{"formula": "MgZr4", "sg": "I4/m", "xc": "r2SCAN meta-GGA", "number of electrons in occupied 4d states per Zr atom": 3.2, "occupied Zr 4d band center relative to the Fermi level [eV]": -1.35}
{"formula": "As2HfO8Ra", "sg": "C2/m", "xc": "r2SCAN meta-GGA", "number of electrons in occupied 5d states per Hf atom": 1.7, "DOS-weighted average of E − E_VBM over occupied Hf 5d states [eV]": -3.31, "number of electrons in occupied 4s states per As atom": 0.5, "DOS-weighted average of E − E_VBM over occupied As 4s states [eV]": -7.97, "number of electrons in occupied 4p states per As atom": 1.2, "DOS-weighted average of E − E_VBM over occupied As 4p states [eV]": -4.31}